Simulation summary

r²SCAN predicts that Mo3Ru [Pm-3n] has an interband ε2 (3 eV) of 25 and an interband ε2 (5 eV) of 15. r2SCAN+rVV10 gives KSn3As3 [Pnma] a bulk modulus of 23 GPa. TM gives Rh2NiAl4(10-11) [R-3m] (14.1 Å film) (remark: doubtful: it includes the strain energy of another functional's geometry) a surface energy of 2.34 J/m2. r²SCAN gives Pd3Cu2Zn4 [C2/m] an energy of formation of -0.35 eV/atom. r2SCAN+D3(BJ) gives Zr2SnS6 [C2/m] an energy of formation of -1.42 eV/atom. HSE06 gives C16H18Cu3N2O18P4 [P-1] a sizes of the largest moments within atomic spheres (Cu) of 0.78 μB. r²SCAN gives Zr4VSe8 [C2/m] a largest spin moment within a sphere of 2.24 μB. r²SCAN gives Hf3SnN2 [P63/mmc] an absorption of a small sphere in water (400 to 700 nm) of 15 μm²/μm³ and an absorption of a small sphere in water (700 to 1350 nm) of 3.7 μm²/μm³. r2SCAN with HSE06 band edges predicts that Sb_Sn in SrZnSn(PO4)2 [P-1] (remark: further charges may be stable) has a zero phonon line (hole capture at charge -1) of 2.70 eV, a relaxation energy (hole capture at charge -1) of 1.29 eV, a mean phonon energy (hole capture at charge -1) of 46 meV, a lower bound on the Huang Rhys factor (hole capture at charge -1) of 28.3, a classical barrier to nonradiative capture (hole capture at charge -1) of 0.39 eV and an emission peak if radiative (hole capture at charge -1) of 1.41 eV. r2SCAN+rVV10 predicts that KGdTe2 [R-3m] has a net moment of 0.00 μB/atom. optB88-vdW predicts that VB4 [Immm] (on the lattice of NbB4) has a density of states within about 0.2 eV of the Fermi level of 0.410 states/eV per atom. r2SCAN+rVV10 with HSE06 band edges predicts that YIr2(110)/InP(110) (remark: this method failed a lab check: a barrier's change between two metals on one substrate) has an electron barrier of 0.372 eV and a hole barrier of 1.01 eV. r²SCAN predicts that the (211) surface of Zn4Be3Si3O13 [P-43n] has a surface energy of 1.06 J/m2. LDA predicts that Na2SnGeCl6 [R3] has a mean electron mass of 0.83 m_e. r2SCAN+rVV10 predicts that K3Tl2S4 [C2/c] has a states at the Fermi level per eV per atom of its element (Tl 6s) of 0.67, a states at the Fermi level per eV per atom of its element (Tl 6p) of 0.069 and a states at the Fermi level per eV per atom of its element (S 3p) of 0.59. r²SCAN gives Gd3Bi2O8 [Cm] an elastic constant (C11) of 207 GPa, an elastic constant (C12) of 92.5 GPa, an elastic constant (C13) of 91.4 GPa, an elastic constant (C22) of 150 GPa, an elastic constant (C23) of 68.3 GPa and an elastic constant (C33) of 181 GPa. r2SCAN+U predicts that HgFePuO6 [P-31c] has an energy above hull of 191 meV/atom and a density of 8.29 g/cm³. r²SCAN gives VCo6Al5 [Cmmm] a mean Bader basin volume (V) of 9.3 Å³, a mean Bader basin volume (Co) of 17.2 Å³ and a mean Bader basin volume (Al) of 5.2 Å³. r2SCAN+rVV10 gives K2Ag2TeSe4 [C2/m] a reflectance (450 nm) of 46 %, a reflectance (550 nm) of 45 %, a reflectance (633 nm) of 42 % and a reflectance (650 nm) of 41 %. r²SCAN predicts that TlMo6Se8 [R-3] has a field gradient Vzz (Tl) of -14.4 ×10²¹ V/m², a field gradient's asymmetry (Tl) of 0.00, a field gradient Vzz (Mo) of -2.38 ×10²¹ V/m², a field gradient's asymmetry (Mo) of 0.57, a quadrupole coupling size (Mo) of 1.27 MHz and a highest NQR line (Mo) of 0.360 MHz. r²SCAN gives Sc4CSeS2 [P2/m] a unscreened plasma energy of free electrons of 3.32 eV, a least unscreened plasma energy over polarisations of 2.68 eV, a lowest plasmon of 18.94 eV, a sunlight absorbed by an opaque piece of 61 %, a daylight through a 10 nm film of 56 % and a width of hyperbolic range of 0.23 eV. PBEsol gives EuMn2Bi2 [P-3m1] (remark: not the ground state) a lowest optical phonon at the zone centre (negative if imaginary) of 41.55 cm⁻¹. r2SCAN+rVV10 gives Sr2ZnZrSe5 [Cmc21] an elastic constant (C44) of 24.1 GPa, an elastic constant (C55) of 35.3 GPa and an elastic constant (C66) of 30.4 GPa. r²SCAN gives Th3N4 (trithorium tetranitride) [R-3m] an electron density of states mass of 3.2 m_e, an effective density of conduction states at 300 K of 1.4e+20 per cm³, a distance to the next conduction band of 1.03 eV, a hole mass of 1.1 m_e, a hole density of states mass of 3.6 m_e and an effective density of valence states at 300 K of 1.7e+20 per cm³.